Computed values

r2SCAN meta-GGA gives Zr3Pt12Al (space group P4/mmm) an unscreened plasma energy of the conduction electrons of 2.59 eV, a minimum unscreened ħω_p over polarizations of 2.40 eV, a lowest bulk plasmon energy of 13.05 eV, a solar absorptance of an opaque sample of 43 %, a visible light transmittance of a 10 nm film of 13 % and a spectral width of the indefinite-permittivity range of 0.00 eV.

r2SCAN meta-GGA predicts that Ba7Ru4O15Br2 (space group R-3m, No. 166) has an unscreened plasma energy of the conduction electrons of 1.18 eV, a minimum unscreened ħω_p over polarizations of 0.00 eV, a lowest bulk plasmon energy of 0.68 eV, an optical transparency window width ΔE above the plasmon of 0.57 eV, a solar absorptance of an opaque sample of 84 % and a visible light transmittance of a 10 nm film of 90 %.